r2SCAN run on pyrochlore Sn2Lu2O7, for T = 300 K finished: third-order anharmonic force in classically sampled thermal configurations as a percent of the harmonic force = 13, percent of heat-carrying phonon scattering due to four-phonon processes = 20, percentage contribution of tunneling to thermal conductivity = 25
r2SCAN+rVV10 run on C2H3N3S (P2_1/c, monoclinic) finished: phonon cutoff frequency = 3401 cm^-1, highest longitudinal-optic mode frequency at the Brillouin zone centre = 3401 cm^-1, mean vibrational frequency = 996 cm^-1, Debye temperature from the mean lattice vibrational frequency = 1911 K, maximum phonon gap = 1499 cm^-1, zero-point vibrational energy = 185.2 meV/atom
HSE06 run on KGeP (P6_3mc, hexagonal) finished: calculated E_g (direct) = 1.51 eV
r2SCAN+rVV10 run on Pb6MoO12B2 (Cmcm, orthorhombic) finished: elastic constant C44 = 28.0 GPa, elastic constant C55 = 5.6 GPa, elastic constant C66 = 10.1 GPa
r2SCAN+rVV10 run on Ga2HgLi2Br6 (P-1, triclinic) finished: unsigned quadrupole coupling constant (QCC) of Ga = 41.0 MHz, highest ν_NQR(Ga) = 21.2 MHz
r2SCAN run on Mn4TaTi (F-43m, cubic) finished: relative change in magnetic moment per unit volumetric strain, (dM/M)/(dV/V) = 2.77, bulk modulus −V(∂P/∂V) = 129 GPa
r2SCAN run on CuNi3Y2As4 (P-4m2, tetragonal) finished: average volume of yttrium atoms by Bader partitioning = 15.2 Å^3, average volume of nickel atoms by Bader partitioning = 13.3 Å^3, average volume of copper atoms by Bader partitioning = 13.2 Å^3, average volume of arsenic atoms by Bader partitioning = 19.5 Å^3
r2SCAN+rVV10 run on Sn3Cr12Si (Fm-3, cubic) finished: DOS within ~0.4 eV of E_F = 0.836 states/eV per atom, energy of mixing ΔE_mix (reference states: Cr3Si and Cr3Sn, both in space group Pm-3n) = 5.254 meV/atom
HSE06 run on ZnTl2F4 (I4/mmm, tetragonal), -1% (001) biaxial strain finished: calculated VBM–CBM gap = 4.85 eV
r2SCAN run on YNaP2O7 (P2_1, monoclinic) finished: enthalpy of formation = -2.87 eV per atom
r2SCAN+rVV10 run on Bi2SnIn3 (C2/c, monoclinic), 119Sn Mössbauer spectrum finished: chemical isomer shift of tin relative to SnO2 or CaSnO3 = 2.79 mm/s, Mössbauer quadrupole splitting of tin = 0.76 mm/s, EFG tensor eigenvalue V_zz for Sn = -9.15 ×10²¹ V/m², asymmetry parameter of the electric field gradient at Sn = 0.04
HSE12s run on Sn2GeSeTe2 (P3m1, trigonal), -1% (0001) biaxial strain finished: calculated lowest direct band-gap energy E_dir = 0.573 eV